{"compound": "Sr2P2TeO9", "space_group": "P-1", "method": "DFT-r2SCAN", "unit cell volume (28 atoms) [Å³]": 388.1}
{"compound": "In₂Al₆As₆BiSb", "space_group": "Cm, no. 8", "method": "DFT-r2SCAN", "unit cell volume [Å³]": 835.2, "number of atoms in the cell": 32}
{"compound": "Rb₂AsBr₅", "space_group": "I4mm, no. 107", "method": "BLYP", "unit cell volume [Å³]": 688.2, "number of formula units Z": 2}
{"compound": "Mn₂Cd₂SSe₃", "space_group": "P1, no. 1", "method": "DFT-PBEsol", "unit cell volume [Å³]": 198.5, "number of atoms in the cell": 8}
{"compound": "Ni7AsP2", "space_group": "I4/mmm", "method": "DFT-r2SCAN", "unit cell volume [Å³]": 229.6, "number of formula units Z": 2, "volume per atom [Å³]": 11.48}
{"compound": "TiV4Si3", "space_group": "I4/mcm", "method": "SevenNet-0 (machine-learned potential)", "unit cell volume (32 atoms) [Å³]": 429.6}
{"compound": "Ru₂AlSr₆O₁₂", "space_group": "C2/m, no. 12", "method": "DFT-r2SCAN", "unit cell volume [Å³]": 562.8, "number of formula units Z": 2}
{"compound": "Ta2W2Nb", "space_group": "C2/m", "method": "DFT-PBEsol", "unit cell volume (Z = 2) [Å³]": 167.0}
{"compound": "Al₄InSb₅", "space_group": "I4̄m2, no. 119", "method": "DFT-r2SCAN", "unit cell volume (20 atoms) [Å³]": 610.6}
{"compound": "Mg₅S₂Te₃", "space_group": "I4̄m2, no. 119", "method": "DFT-HSE06", "unit cell volume [Å³]": 575.1, "number of formula units Z": 2, "volume per atom [Å³]": 28.75}
{"compound": "WAl2B2", "space_group": "Imm2", "method": "DFT-PBEsol", "unit cell volume [Å³]": 124.3, "number of atoms in the cell": 10}
{"compound": "AlGaBP₃", "space_group": "P3m1, no. 156", "method": "DFT-PBEsol", "unit cell volume (Z = 1) [Å³]": 103.8}